DFT results

According to r2SCAN meta-GGA, Lu<sub>6</sub>Bi<sub>2</sub>O [Fm-3m, cubic] has a formation energy from the elements of -0.84 eV per atom.

At the r2SCAN+rVV10 level, BaSrErTaO<sub>6</sub> [Cm, monoclinic] shows a formation energy from the elements of -3.56 eV per atom.

At the r2SCAN meta-GGA level, BaPt(AsO<sub>4</sub>)<sub>2</sub> [P-3, trigonal] shows a formation energy from the elements of -1.57 eV per atom.

At the r2SCAN meta-GGA level, VCr<sub>4</sub>Al [F-43m, cubic] shows a formation energy from the elements of 0.14 eV per atom.

According to r2SCAN+U, Ga<sub>2</sub>GeO<sub>5</sub> [Pnnm, orthorhombic] has a formation energy from the elements of -2.06 eV per atom.

At the r2SCAN+SOC level, CsPSSe<sub>2</sub> [Immm, orthorhombic] (remark: doubtful: it includes the strain energy of another functional's geometry) shows a formation energy from the elements of -0.74 eV per atom.

According to r2SCAN+rVV10, Cu<sub>11</sub>Cd<sub>6</sub>Sn<sub>5</sub>RuSiTe<sub>18</sub>Se<sub>6</sub> [P1, triclinic] has a formation energy from the elements of -0.24 eV per atom.

At the r2SCAN meta-GGA level, ZnPdCuSn [I-4m2, tetragonal] shows a formation energy from the elements of -0.20 eV per atom.

At the rVV10 level, Cu<sub>3</sub>Ge [I4/mmm, tetragonal] (remark: doubtful: it includes the strain energy of another functional's geometry) shows a formation energy from the elements of 0.08 eV per atom.

At the r2SCAN meta-GGA level, La3RhGa [C2/m] shows a formation energy from the elements of -0.57 eV per atom.

At the r2SCAN meta-GGA level, FeSi3 [Cmcm] shows a formation energy from the elements of -0.09 eV per atom.

According to r2SCAN meta-GGA, Si3S4 [P212121] has a formation energy from the elements of -0.62 eV per atom.

According to r2SCAN meta-GGA, CaRuIrP<sub>2</sub> [I-4m2, tetragonal] has a formation energy from the elements of -0.97 eV per atom.

At the HSE06+D3 level, ordered Hg<sub>0.5</sub>Cd<sub>0.5</sub>Te [P3<sub>2</sub>21, trigonal] shows a formation energy from the elements of -0.30 eV per atom.

At the r2SCAN+rVV10 level, KBeScTe<sub>3</sub> [Cmcm, orthorhombic] shows a formation energy from the elements of -1.12 eV per atom.

At the r2SCAN+rVV10 level, RbBa<sub>2</sub>PaS<sub>5</sub> [Immm, orthorhombic] shows a formation energy from the elements of -2.09 eV per atom.

At the HSE06 hybrid DFT level, Li<sub>2</sub>Cu<sub>2</sub>TiS<sub>4</sub> [I-42m, tetragonal] shows a formation energy from the elements of -1.16 eV per atom.

At the r2SCAN meta-GGA level, V12PdGe3 [Pmmm] shows a formation energy from the elements of -0.32 eV per atom.

At the r2SCAN meta-GGA level, Rb<sub>6</sub>GeF<sub>12</sub> [R-3, rhombohedral] shows a formation energy from the elements of -2.59 eV per atom.

According to r2SCAN meta-GGA, Pd<sub>5</sub>Sn<sub>7</sub> [I4mm, tetragonal] has a formation energy from the elements of -0.37 eV per atom.

At the r2SCAN meta-GGA level, ordered In<sub>0.25</sub>Ga<sub>0.75</sub>N [P-43m, cubic] shows a formation energy from the elements of -0.46 eV per atom.

According to PET-OMat-S (machine-learned potential), Pb<sub>2</sub>GeSeTe<sub>2</sub> [Imm2, orthorhombic] has a formation energy from the elements of -0.32 eV per atom.

At the r2SCAN meta-GGA level, LaTbMgGa [F-43m, cubic] shows a formation energy from the elements of -0.37 eV per atom.

According to r2SCAN meta-GGA, Lu2InF7 [Cmmm] has a formation energy from the elements of -3.84 eV per atom.